Nb4SiC2 (Cmcm); r2SCAN, harmonic; ratio of the lowest phonon gap's upper edge to its lower (1 if there is no gap) by r2SCAN: 1.14; zero-point energy by r2SCAN: 60.9 meV per atom; vibrational entropy at 298 K by r2SCAN: 142.8 J/(mol K)
cubic Pt3Rh (Pm-3m), +1.2% (001) biaxial strain; PBEsol+DMFT; electronic heat capacity coefficient γ: 21.096 mJ/(mol K²)
tetragonal Al2RhNi (P4/mmm); PBEsol+DMFT; electronic heat capacity coefficient γ: 5.756 mJ/(mol K²)
Zr3Cu4Si2 (P-62m); r2SCAN; energy above hull: 0.0 meV/atom; cohesive energy: 5.23 eV/atom; states at Fermi level: 0.37 per eV per atom; unenhanced Sommerfeld coefficient: 7.92 mJ/(mol K²); density: 7.00 g/cm³